[DFT (r2SCAN)] YNi4Si (space group Cmmm, no. 65) (remark: without LO-TO splitting): highest phonon wavenumber at q = 0 (without LO–TO splitting) = 388 cm⁻¹
[optB88-vdW] HfZrSnTe6 (space group P312, no. 149) (remark: without LO-TO splitting): highest phonon wavenumber at q = 0 (without LO–TO splitting) = 177 cm⁻¹
[PBEsol+U] NbVO4 (space group I4_1md, no. 109) (remark: without LO-TO splitting): highest phonon wavenumber at q = 0 (without LO–TO splitting) = 803 cm⁻¹
[r2SCAN+rVV10] Ba2Zn2P3 (space group C2/m, no. 12) (remark: without LO-TO splitting): highest phonon wavenumber at q = 0 (without LO–TO splitting) = 407 cm⁻¹